Calculated properties

r2SCAN predicts that Ti2Y2SiO9 [C2/m] has a conventional cell volume (Z = 4) of 645.7 Å³ and a volume per atom of 11.53 Å³.